Calculations on In3VO6 in Ia-3 (ion: H, by: interstitial, directions: 3) with r2SCAN+U (on a learned potential's structures, which DFT didn't relax again where its forces were small, with any size correction from that potential's own relaxations) yield a 3D percolation barrier for interstitial H migration of 0.684 eV.